Ta<sub>2</sub>V<sub>2</sub>CN (space group Imm2) was studied in r2SCAN meta-GGA, where its cell volume V (12 atoms) equals 149.8 Å³ and its volume per atom equals 12.48 Å³.
V8Cr (space group I4/mmm) was studied in HSE06 hybrid DFT, where its unit cell volume equals 230.5 Å³ and its number of atoms in the cell equals 18.
FePtNi (space group P3m1) was studied in SevenNet-0 (machine-learned potential), where its volume of the conventional unit cell (Z = 1) equals 38.47 Å³.
Within HSE06 hybrid DFT, BaCa<sub>2</sub>Cd (space group Cmcm) is found to have a unit cell volume of 681.3 Å³ and a number of atoms in the cell of 16.
Ga2Al3O8 (space group C2/m) was studied in DFT (PBEsol), where its cell volume V (Z = 2) equals 254.0 Å³.
Zn2NF (space group Pmc21) was studied in r2SCAN+rVV10, where its unit cell volume equals 208.2 Å³ and its number of atoms in the cell equals 16.
Within r2SCAN meta-GGA, KCuScTe3 (space group Cmcm) is found to have a volume of the unit cell of 718.6 Å³ and a number of formula units Z of 4.
LiY<sub>3</sub>S<sub>3</sub>Te<sub>2</sub> (space group P-62m) was studied in DFT (PBEsol), where its cell volume V equals 337.7 Å³, its number of formula units Z equals 1 and its volume per atom equals 37.52 Å³.
Ba3Ti2O7 (space group Imm2) was studied in DFT (PBEsol), where its unit cell volume (Z = 2) equals 336.0 Å³.
Within PET-OMat-S (machine-learned potential), MoPt<sub>3</sub> (space group Pmmn) is found to have a unit cell volume (Z = 2) of 123.5 Å³.
Within MACE-MPA-0 (machine-learned potential), MgCo<sub>2</sub>In (space group P4/mmm) is found to have a unit cell volume (Z = 1) of 58.62 Å³.
Within PET-MAD-S 1.6 (machine-learned potential), AuScSe2 (space group P3m1) is found to have a cell volume V (Z = 1) of 104.4 Å³.